Crystal, Space group, Theory, Result
monoclinic VP2O6, "C2/c, no. 15", r2SCAN+U, m_e* (DOS) 0.54 m_e; effective density of states for electrons at T = 300 K 9.9e+18 cm^-3; ΔE to next CB (same spin) 0.44 eV; DOS effective mass m*_DOS (holes) 32 m_e; N_V (300 K) 4.6e+21 cm^-3; separation of the two highest valence bands in the VBM spin channel 0.00 eV
monoclinic AgK2F5, "C2/c, no. 15", r2SCAN, m_e* (DOS) 6.9 m_e; effective density of states for electrons at T = 300 K 4.6e+20 cm^-3; ΔE to next CB (same spin) 0.00 eV; hole eff. mass 33 m_e; DOS effective mass m*_DOS (holes) 14 m_e; N_V (300 K) 1.4e+21 cm^-3
triclinic CrCsP2O2Se5, "P1, no. 1", r2SCAN+rVV10, m_e* (DOS) 5.3 m_e; effective density of states for electrons at T = 300 K 3e+20 cm^-3; ΔE to next CB (same spin) 0.21 eV; hole eff. mass 5.7 m_e; DOS effective mass m*_DOS (holes) 6.3 m_e; N_V (300 K) 4e+20 cm^-3
tetragonal In2CoTe4, "I-42m, no. 121", r2SCAN+rVV10, m_e* (DOS) 0.76 m_e; effective density of states for electrons at T = 300 K 1.6e+19 cm^-3; ΔE to next CB (same spin) 0.27 eV; hole eff. mass 1.0 m_e; DOS effective mass m*_DOS (holes) 1.5 m_e; N_V (300 K) 4.7e+19 cm^-3
monoclinic PuRb2As2O6, "C2/m, no. 12", r2SCAN, m_e* (DOS) 5.1 m_e; effective density of states for electrons at T = 300 K 2.9e+20 cm^-3; ΔE to next CB (same spin) 0.14 eV; separation between E_c↑ and E_c↓ 1.08 eV; hole eff. mass 3.1 m_e; DOS effective mass m*_DOS (holes) 6.0 m_e
monoclinic C10S2Cl6, "Pc, no. 7", r2SCAN+rVV10, m_e* (DOS) 5.4 m_e; effective density of states for electrons at T = 300 K 3.2e+20 cm^-3; energy of the next conduction band above the lowest one 0.00 eV; hole eff. mass 15 m_e; DOS effective mass m*_DOS (holes) 13 m_e; N_V (300 K) 1.2e+21 cm^-3
triclinic LuCsP2S6, "P-1, no. 2", r2SCAN+rVV10, m_e* (DOS) 2.2 m_e; effective density of states for electrons at T = 300 K 8.4e+19 cm^-3; energy of the next conduction band above the lowest one 0.38 eV; hole eff. mass 2.6 m_e; DOS effective mass m*_DOS (holes) 2.3 m_e; N_V (300 K) 8.9e+19 cm^-3
Ni3Cr2O8, C2221, r2SCAN+U, m_e* (DOS) 1.4 m_e; effective density of states for electrons at T = 300 K 4.3e+19 cm^-3; ΔE to next CB (same spin) 0.15 eV; separation between E_c↑ and E_c↓ 1.06 eV; hole eff. mass 3.9 m_e; DOS effective mass m*_DOS (holes) 3.6 m_e
orthorhombic InBiSr2Te5, "Cmc21, no. 36", r2SCAN+rVV10, m_e* (DOS) 0.24 m_e; effective density of states for electrons at T = 300 K 2.9e+18 cm^-3; energy of the next conduction band above the lowest one 0.45 eV; hole eff. mass 0.49 m_e; DOS effective mass m*_DOS (holes) 1.9 m_e; N_V (300 K) 6.5e+19 cm^-3
monoclinic RuAsTe, "P21, no. 4", r2SCAN, m_e* (DOS) 4.3 m_e; effective density of states for electrons at T = 300 K 2.3e+20 cm^-3; energy of the next conduction band above the lowest one 0.00 eV; hole eff. mass 1.1 m_e; DOS effective mass m*_DOS (holes) 1.2 m_e; N_V (300 K) 3.5e+19 cm^-3
monoclinic U3ScBa4O12, "C2/m, no. 12", r2SCAN+U, m_e* (DOS) 2.4 m_e; effective density of states for electrons at T = 300 K 9.5e+19 cm^-3; ΔE to next CB (same spin) 0.03 eV; separation between E_c↑ and E_c↓ 0.20 eV; hole eff. mass 14 m_e; DOS effective mass m*_DOS (holes) 5.4 m_e
Cs2NpO2Cl4, I4/mmm, r2SCAN+rVV10, m_e* (DOS) 13 m_e; effective density of states for electrons at T = 300 K 1.2e+21 cm^-3; ΔE to next CB (same spin) 0.00 eV; separation between E_c↑ and E_c↓ 0.42 eV; DOS effective mass m*_DOS (holes) 27 m_e; N_V (300 K) 3.5e+21 cm^-3
monoclinic PaTlK2Te4, "P2/m, no. 10", r2SCAN+rVV10, m_e* (DOS) 13 m_e; effective density of states for electrons at T = 300 K 1.2e+21 cm^-3; energy of the next conduction band above the lowest one 0.01 eV; hole eff. mass 0.75 m_e; DOS effective mass m*_DOS (holes) 0.92 m_e; N_V (300 K) 2.2e+19 cm^-3
monoclinic RuBiO4, "C2/c, no. 15", r2SCAN, m_e* (DOS) 1.4 m_e; effective density of states for electrons at T = 300 K 4.3e+19 cm^-3; ΔE to next CB (same spin) 0.50 eV; hole eff. mass 0.51 m_e; DOS effective mass m*_DOS (holes) 0.62 m_e; N_V (300 K) 1.2e+19 cm^-3
monoclinic InNbP2O12S, "Cc, no. 9", r2SCAN, m_e* (DOS) 5.7 m_e; effective density of states for electrons at T = 300 K 3.4e+20 cm^-3; energy of the next conduction band above the lowest one 0.05 eV; hole eff. mass 23 m_e; DOS effective mass m*_DOS (holes) 18 m_e; N_V (300 K) 1.9e+21 cm^-3
monoclinic RhCs2Cl4F2, "C2/m, no. 12", r2SCAN+rVV10, m_e* (DOS) 5.4 m_e; effective density of states for electrons at T = 300 K 3.2e+20 cm^-3; ΔE to next CB (same spin) 1.65 eV; separation between E_c↑ and E_c↓ 1.47 eV; hole eff. mass 8.0 m_e; DOS effective mass m*_DOS (holes) 8.0 m_e
Rb2Ag2ZrSe4, C222, r2SCAN+rVV10, m_e* (DOS) 0.41 m_e; effective density of states for electrons at T = 300 K 6.5e+18 cm^-3; energy of the next conduction band above the lowest one 0.59 eV; hole eff. mass 1.0 m_e; DOS effective mass m*_DOS (holes) 1.5 m_e; N_V (300 K) 4.5e+19 cm^-3
Bi2Cu2ZrO4Se2, I4/mmm, r2SCAN, m_e* (DOS) 0.24 m_e; effective density of states for electrons at T = 300 K 3e+18 cm^-3; energy of the next conduction band above the lowest one 0.84 eV; hole eff. mass 0.90 m_e; DOS effective mass m*_DOS (holes) 3.0 m_e; N_V (300 K) 1.3e+20 cm^-3
Tl3Tb2DyTe6, C2/m, r2SCAN+rVV10, m_e* (DOS) 2.9 m_e; effective density of states for electrons at T = 300 K 1.2e+20 cm^-3; energy of the next conduction band above the lowest one 0.23 eV; hole eff. mass 0.22 m_e; DOS effective mass m*_DOS (holes) 0.22 m_e; N_V (300 K) 2.5e+18 cm^-3
triclinic Fe2LiRbCl6, "P1, no. 1", r2SCAN+U+rVV10, m_e* (DOS) 12 m_e; effective density of states for electrons at T = 300 K 1e+21 cm^-3; ΔE to next CB (same spin) 0.16 eV; separation between E_c↑ and E_c↓ 0.18 eV; hole eff. mass 11 m_e; DOS effective mass m*_DOS (holes) 7.7 m_e
CsSnBrCl2, I4/mcm, r2SCAN+rVV10, m_e* (DOS) 0.43 m_e; effective density of states for electrons at T = 300 K 7.2e+18 cm^-3; energy of the next conduction band above the lowest one 0.47 eV; hole eff. mass 0.13 m_e; DOS effective mass m*_DOS (holes) 0.13 m_e; N_V (300 K) 1.2e+18 cm^-3
monoclinic Li2SeO4·H2O, "P21, no. 4", r2SCAN, m_e* (DOS) 0.71 m_e; effective density of states for electrons at T = 300 K 1.5e+19 cm^-3; energy of the next conduction band above the lowest one 0.96 eV; hole eff. mass 23 m_e; DOS effective mass m*_DOS (holes) 25 m_e; N_V (300 K) 3.1e+21 cm^-3
monoclinic CrBa2F6, "P21/c, no. 14", r2SCAN+U, m_e* (DOS) 24 m_e; effective density of states for electrons at T = 300 K 2.9e+21 cm^-3; ΔE to next CB (same spin) 0.00 eV; DOS effective mass m*_DOS (holes) 31 m_e; N_V (300 K) 4.3e+21 cm^-3; separation of the two highest valence bands in the VBM spin channel 0.00 eV
triclinic V2BaO2F8, "P-1, no. 2", r2SCAN+rVV10, m_e* (DOS) 11 m_e; effective density of states for electrons at T = 300 K 9e+20 cm^-3; energy of the next conduction band above the lowest one 0.00 eV; hole eff. mass 8.9 m_e; DOS effective mass m*_DOS (holes) 13 m_e; N_V (300 K) 1.2e+21 cm^-3